First-principles data

At the DFT-r2SCAN level, Ga2Se2Te (space group I41md) shows a cell volume V (Z = 4) of 583.5 Å³.
According to PET-OMat-S (machine-learned potential), Ti6Sn2Pt (space group P-62m, #189) has a cell volume V (Z = 1) of 164.8 Å³.
According to MACE-MPA-0 (machine-learned potential), AlB2P2N (space group P3m1, #156) (remark: doubtful: it relaxed to a cell whose proportions differ from the given one's by over 8%) has a cell volume V (6 atoms) of 66.01 Å³.
According to DFT-r2SCAN, IrSi2 (space group Fm-3m, #225) has a cell volume V of 183.0 Å³, a number of formula units Z of 4 and a volume per atom of 15.25 Å³.
At the DFT-r2SCAN level, La4IrAg (space group F-43m, #216) shows a cell volume V (96 atoms) of 2849 Å³ and a volume per atom of 29.68 Å³.
At the PET-OMat-S (machine-learned potential) level, Al3PAs2 (space group I-4m2) shows a cell volume V of 271.3 Å³ and a number of formula units Z of 2.
At the PET-OMAD-S+D3(BJ) (machine-learned potential) level, Pb2ZrSnO6 (space group Amm2, #38) shows a cell volume V of 275.1 Å³ and a number of atoms in the cell of 20.
According to GFN1-xTB (tight binding), Mo4S5Se3 (space group Pm, #6) (remark: doubtful: it relaxed to a cell whose proportions differ from the given one's by over 8%) has a cell volume V of 225.5 Å³, a number of formula units Z of 1 and a volume per atom of 18.79 Å³.
According to DFT-HSE06, Hf2FePtSb2 (space group I-42d) has a cell volume V (Z = 4) of 471.7 Å³.
At the DFT-PBEsol level, CdAg (space group I41/amd) shows a cell volume V (8 atoms) of 144.7 Å³ and a volume per atom of 18.09 Å³.
According to DFT-PBE, ZrNbO4 (space group P-4m2) has a cell volume V (6 atoms) of 66.80 Å³.
According to optB86b-vdW, Ge7RuF32 (space group I-43m) has a cell volume V of 1266 Å³ and a number of formula units Z of 2.
According to rVV10, 1T-GeS2 (space group P-3m1, #164) has a cell volume V (3 atoms) of 61.19 Å³ and a volume per atom of 20.40 Å³.
According to TPSS, C40 VSi2 (space group P6422) has a cell volume V of 112.2 Å³, a number of formula units Z of 3 and a volume per atom of 12.46 Å³.
According to DFT-r2SCAN, TlLaO2 (space group Fd-3m, #227) has a cell volume V of 1218 Å³ and a number of atoms in the cell of 64.
According to PET-OMat-S (machine-learned potential), Na3ScF6 (space group Fm-3m, #225) has a cell volume V of 598.8 Å³ and a number of atoms in the cell of 40.
According to DFT-r2SCAN, Ba2Au4AlSi3 (space group P-4m2, #115) has a cell volume V (Z = 1) of 215.0 Å³.
At the DFT-HSE06 level, MgPb3S2Se2 (space group Pmm2, #25) shows a cell volume V of 207.9 Å³, a number of formula units Z of 1 and a volume per atom of 25.99 Å³.
According to DFT-r2SCAN, Ba3PbCa4Te8 (space group I4/mmm) has a cell volume V of 1203 Å³, a number of atoms in the cell of 32 and a volume per atom of 37.60 Å³.
According to DFT (LDA), InGaN2 (space group Pmc21) has a cell volume V (8 atoms) of 104.9 Å³.
According to DFT-r2SCAN, SmCu5Sn (space group Pnma, #62) has a cell volume V of 432.9 Å³ and a number of atoms in the cell of 28.
At the DFT-r2SCAN level, Y2AuZn4Ga3 (space group P-4m2, #115) shows a cell volume V of 182.1 Å³ and a number of formula units Z of 1.
According to rev-vdW-DF2, PtNiF2 (space group R-3m, #166) has a cell volume V (hexagonal axes, 12 atoms) of 170.6 Å³ and a volume per atom of 14.21 Å³.
At the PET-OMat-S (machine-learned potential) level, Li2AgCl3 (space group Immm) shows a cell volume V of 229.4 Å³ and a number of atoms in the cell of 12.